Simulation summary

r2SCAN predicts that ζ-dimanganese nitride has an average vibrational frequency of the manganese atoms of 197 1/cm and an average vibrational frequency of the nitrogen atoms of 441 1/cm. r2SCAN gives delafossite YCuO2 [R-3m] an average vibrational frequency of the yttrium atoms of 181 1/cm, an average vibrational frequency of the copper atoms of 159 1/cm and an average vibrational frequency of the oxygen atoms of 435 1/cm. r2SCAN gives Na3GaB4O9 [P21/m] an average vibrational frequency of the sodium atoms of 192 1/cm, an average vibrational frequency of the gallium atoms of 255 1/cm, an average vibrational frequency of the boron atoms of 886 1/cm and an average vibrational frequency of the oxygen atoms of 552 1/cm. r2SCAN gives Ru2O3F3 [No. 148] a centroid of the phonon DOS of 345 1/cm, an equivalent Debye temperature for the first phonon frequency moment of 661 K, a largest phonon DOS gap of 163 1/cm, a zero-point energy (ZPE) of 64.1 meV per atom and a specific heat at constant volume at 298 K of 0.507 kJ/(kg K). r²SCAN+U gives CrHfNbO6 [No. 102] an average vibrational frequency of the chromium atoms of 303 1/cm, an average vibrational frequency of the hafnium atoms of 147 1/cm, an average vibrational frequency of the niobium atoms of 241 1/cm and an average vibrational frequency of the oxygen atoms of 451 1/cm. r²SCAN+U+rVV10 predicts that FeOF3 [P-1] has an average vibrational frequency of the iron atoms of 268 1/cm, an average vibrational frequency of the oxygen atoms of 341 1/cm and an average vibrational frequency of the fluorine atoms of 307 1/cm. r²SCAN+U predicts that BiMgCo3O8 [No. 166] has a centroid of the phonon DOS of 425 1/cm, an equivalent Debye temperature for the first phonon frequency moment of 816 K, a largest phonon DOS gap of 0 1/cm, a zero-point energy (ZPE) of 79.1 meV per atom and a specific heat at constant volume at 298 K of 0.421 kJ/(kg K). r2SCAN gives PbCuP2O7 [No. 14] an average vibrational frequency of the lead atoms of 69 1/cm, an average vibrational frequency of the copper atoms of 200 1/cm, an average vibrational frequency of the phosphorus atoms of 630 1/cm and an average vibrational frequency of the oxygen atoms of 507 1/cm. r2SCAN predicts that NdAl3(BO3)4 [C2/c] has an average vibrational frequency of the neodymium atoms of 136 1/cm, an average vibrational frequency of the aluminum atoms of 414 1/cm, an average vibrational frequency of the boron atoms of 915 1/cm and an average vibrational frequency of the oxygen atoms of 548 1/cm. r2SCAN predicts that kesterite copper zinc tin selenide has a centroid of the phonon DOS of 142 1/cm, an equivalent Debye temperature for the first phonon frequency moment of 272 K, a largest phonon DOS gap of 14 1/cm, a zero-point energy (ZPE) of 26.3 meV per atom and a specific heat at constant volume at 298 K of 0.304 kJ/(kg K). r2SCAN predicts that Nb2Co7 [No. 69] has a centroid of the phonon DOS of 188 1/cm, an equivalent Debye temperature for the first phonon frequency moment of 360 K, a zero-point energy (ZPE) of 34.9 meV per atom and a specific heat at constant volume at 298 K of 0.348 kJ/(kg K). r²SCAN+U predicts that Sr5Mn5O13 [No. 83] has an average vibrational frequency of the strontium atoms of 142 1/cm, an average vibrational frequency of the manganese atoms of 298 1/cm and an average vibrational frequency of the oxygen atoms of 388 1/cm. r2SCAN gives YTaO4 [P21/c] an average vibrational frequency of the yttrium atoms of 181 1/cm, an average vibrational frequency of the tantalum atoms of 178 1/cm and an average vibrational frequency of the oxygen atoms of 446 1/cm. r2SCAN predicts that Ac2O2Se [No. 164] has an average vibrational frequency of the actinium atoms of 104 1/cm, an average vibrational frequency of the oxygen atoms of 325 1/cm and an average vibrational frequency of the selenium atoms of 130 1/cm. r²SCAN+U predicts that dipotassium manganate (K2MnO4) [No. 62] has a centroid of the phonon DOS of 315 1/cm, an equivalent Debye temperature for the first phonon frequency moment of 604 K, a largest phonon DOS gap of 423 1/cm, a zero-point energy (ZPE) of 58.6 meV per atom and a specific heat at constant volume at 298 K of 0.704 kJ/(kg K). r²SCAN+rVV10 predicts that NiPS3 [C2/m] has an average vibrational frequency of the nickel atoms of 156 1/cm, an average vibrational frequency of the phosphorus atoms of 413 1/cm and an average vibrational frequency of the sulfur atoms of 262 1/cm.